Simulation summary

[r²SCAN] Mo1 Ru1 Ti6 (space group I4/mmm): heat of formation = -0.2 eV atom⁻¹
[r2SCAN+rVV10] Ag2 As4 Si1 Zn3 (space group P-1): heat of formation = -0.1 eV atom⁻¹
[LDA] Ag1 Cu1 In2 Te4 (space group I-42m): heat of formation = -0.1 eV atom⁻¹
[r2SCAN+U] Cr1 Ge1 Mo1 O6 (space group P4_2nm): heat of formation = -2.1 eV atom⁻¹
[r2SCAN+rVV10] Zn2InNS2 (space group Cmc21): heat of formation = -0.7 eV atom⁻¹
[r²SCAN] Ga4 Ir5 Mn1 (space group P4/mmm): heat of formation = -0.5 eV atom⁻¹
[RPA@PBEsol] Al1 Ru2 Si2 (space group P-3m1) (remark: doubtful: it includes the strain energy of another functional's geometry): heat of formation = -0.3 eV atom⁻¹
[GGA-PBEsol] Cs3 F6 Sb1 (space group R3): heat of formation = -2.6 eV atom⁻¹
[HSE] Ga3SbN3As (space group P3m1): heat of formation = -0.2 eV atom⁻¹
[r²SCAN] dititanium oxide (space group Cmcm): heat of formation = -1.9 eV atom⁻¹
[OFR2] Cu1 Fe1 In1 Ti1 (space group F-43m) (remark: not the ground state): heat of formation = -0.1 eV atom⁻¹
[r²SCAN] YPt3P (space group I4mm): heat of formation = -1.1 eV atom⁻¹
[r2SCAN+rVV10] C12H14CoN4O6S2 (space group P2_1/c): heat of formation = -0.3 eV atom⁻¹
[r2SCAN+D3(BJ)] CdAlBiTe (space group R3m) (remark: doubtful: it includes the strain energy of another functional's geometry): heat of formation = -0.2 eV atom⁻¹
[SCAN+rVV10] Sr2Nb3O8 (space group C2/m) (remark: doubtful: it includes the strain energy of another functional's geometry): heat of formation = -3.0 eV atom⁻¹
[HSE] MnCu4S5 (space group I-4) (remark: doubtful: it includes the strain energy of another functional's geometry): heat of formation = -0.3 eV atom⁻¹
[r2SCAN+D3(BJ)-ATM] Al2Hf2O7 (space group C2/m): heat of formation = -3.3 eV atom⁻¹
[r²SCAN] Al1 C1 Hf1 (space group P1): heat of formation = -0.7 eV atom⁻¹
[r²SCAN] Al2 Au3 Cu3 (space group Pmmm): heat of formation = -0.2 eV atom⁻¹
[r²SCAN] Fe4 Nb1 Y1 (space group F-43m): heat of formation = 0.1 eV atom⁻¹
[r2SCAN+rVV10] LaHfSbO5 (space group P21/c): heat of formation = -3.1 eV atom⁻¹
[r²SCAN] Au1 In5 La1 (space group P4/mmm): heat of formation = -0.4 eV atom⁻¹
[r²SCAN] Mn1 Pd3 Zn4 (space group P4/mmm): heat of formation = -0.5 eV atom⁻¹
[r2SCAN+rVV10] C16H14N4 (space group P-1): heat of formation = 0.0 eV atom⁻¹
[GGA-PBEsol] Al2 Cu3 In1 (space group P4/mmm): heat of formation = -0.1 eV atom⁻¹
[LDA] Pb3HgS2Se2 (space group R3m) (remark: doubtful: it includes the strain energy of another functional's geometry): heat of formation = -0.3 eV atom⁻¹
[GGA-PBEsol] Ca3S2Se (space group P-3m1): heat of formation = -2.2 eV atom⁻¹
[r2SCAN+U+rVV10] Au1 Br8 Mn2 (space group C2/m): heat of formation = -0.7 eV atom⁻¹
[r²SCAN] CaxSr1−xSnO3 (x = 0.25) (space group Pnma), random substitutional alloy: heat of formation = -2.5 eV atom⁻¹
[r²SCAN] Al1 Fe1 Li1 Mo1 (space group F-43m): heat of formation = 0.0 eV atom⁻¹
[HSE] alumotantite (aluminum tantalate): heat of formation = -3.0 eV atom⁻¹
[r²SCAN] ErCo3P2 (space group Pmmn): heat of formation = -0.9 eV atom⁻¹